According to PW91, Mg<sub>4</sub>Al<sub>6</sub>O<sub>12</sub>S (I-43m) (remark: doubtful) has a reciprocal of the direction-averaged inverse hole effective mass of 3.311 m0. According to r2SCAN, for the best-conducting or the mean polarisation, 1T-TaS2 (P-3m1) (wavelength: 1550, thickness: 10) has a photon energy at which the interband ε<sub>2</sub> reaches 1 for the best-conducting or the mean polarization of 0.68 eV. At the rev-vdW-DF2 level, a sheet of CrSiTe3 (R-3) (1 layer) shows an energy of cleavage of 0.3 J m⁻². According to r2SCAN, Ta<sub>2</sub>MoC<sub>3</sub> (P6<sub>3</sub>/mmc) has a formation energy from the elements of -0.4 eV atom⁻¹. At the PET-OMat-S (machine-learned potential) level, Mg<sub>3</sub>La<sub>3</sub>TlGa<sub>2</sub> (P-6) shows a bulk elastic modulus of 47 GPa. According to PBE+D3(BJ), Hf2ZrSe6 (P-31m) (at 3 GPa) has a ΔV/V<sub>0</sub> of -6.707 %. At the r2SCAN+rVV10 level, Li<sub>2</sub>BC (P-6m2) shows a volume per atom of 10 Å3/atom. At the r2SCAN+rVV10 level, NaSbS<sub>2</sub> (Cc) shows a crystallographic density D<sub>x</sub> of 3.54 g/cm3, an energy above the convex hull of competing phases of 18 meV/atom and an E<sub>coh</sub> per atom of 3.31 eV atom⁻¹. In the lab, NaSbS2 (β, NaCl type, high-temperature modification, Fm-3m) shows a density of 3.6 g/cm³ (X-ray density). According to PBEsol, LiZnN (F-43m) (+3% biaxial strain in the (111) plane) has a strain energy per atom of 12.13 meV/atom and a mean in-plane stress (negative in compression) of 6.656 GPa. According to LDA, a two-dimensional (2D) nanosheet of PtClBr (bilayer, one layer rotated by 180°, Br directly above Br) has a density of states N(E) averaged over approximately E<sub>F</sub> ± 0.2 eV of 1.813 states/eV per atom. According to r2SCAN, Mn<sub>3</sub>Fe<sub>6</sub>Al<sub>3</sub>C<sub>2</sub> (P4/mmm) (remark: the magnetic order is undecided) has a net magnetic moment μ of 0.9 μB per atom. At the r2SCAN level, Li<sub>4</sub>H<sub>3</sub>F (P3m1) shows a crystallographic density D<sub>x</sub> of 1.05 g/cm3, an energy above the convex hull of competing phases of 38 meV/atom and an E<sub>coh</sub> per atom of 2.88 eV atom⁻¹.